First-principles data

crystal, space group, functional, result
IrLa2Sn8, P4/mmm, r2SCAN, nearest neighbours (Ir–Sn) 2.81 Å; nearest neighbours (Sn–Sn) 2.99 Å; nearest neighbours (La–Sn) 3.34 Å
Br6Cu2V, C2/c, r2SCAN+U+rVV10, nearest neighbours (Cu–Br) 2.34 Å; nearest neighbours (V–Br) 2.51 Å
Cs2NaLi3As2, Pm, r2SCAN+rVV10, nearest neighbours (Li–As) 2.57 Å; nearest neighbours (Li–Li) 2.66 Å; nearest neighbours (Na–As) 2.81 Å; nearest neighbours (Cs–Li) 3.43 Å
Zn3MnO4, Pmn21, r2SCAN+U, nearest neighbours (Zn–O) 1.96 Å; nearest neighbours (Mn–O) 2.05 Å
Ca2InMg3Pt2, Cm, r2SCAN, nearest neighbours (Mg–Pt) 2.72 Å; nearest neighbours (Pt–In) 2.81 Å; nearest neighbours (Ca–Pt) 2.98 Å
CaIn3, P63/mmc, r2SCAN, nearest neighbours (In–In) 3.22 Å; nearest neighbours (Ca–In) 3.32 Å
Th3P4-type U3As4, I-43d, r2SCAN, nearest neighbours (U–As) 2.94 Å
AlF9K3Li2, P-3m1, r2SCAN, nearest neighbours (Al–F) 1.81 Å; nearest neighbours (Li–F) 2.01 Å; nearest neighbours (K–F) 2.74 Å
MgSe8Ti4, C2/m, r2SCAN, nearest neighbours (Ti–Se) 2.52 Å; nearest neighbours (Mg–Se) 2.69 Å
Al5Ca2Zn3, P-4m2, r2SCAN, nearest neighbours (Zn–Al) 2.50 Å; nearest neighbours (Zn–Zn) 2.58 Å; nearest neighbours (Al–Al) 2.67 Å; nearest neighbours (Ca–Zn) 3.16 Å
La2WO6, P2/c, r2SCAN, nearest neighbours (W–O) 1.84 Å; nearest neighbours (La–O) 2.36 Å
Cl6GeMgPb, P-31c, r2SCAN+rVV10, nearest neighbours (Mg–Cl) 2.50 Å; nearest neighbours (Ge–Cl) 2.65 Å; nearest neighbours (Pb–Cl) 2.89 Å